Compound; Space group; Theory; Net moment [μB/formula unit]
NaO6Si2V; C2/c, No. 15; revTPSS; 2.0
LiBO2 (lithium metaborate); P3_121, No. 152; r2SCAN; 0.00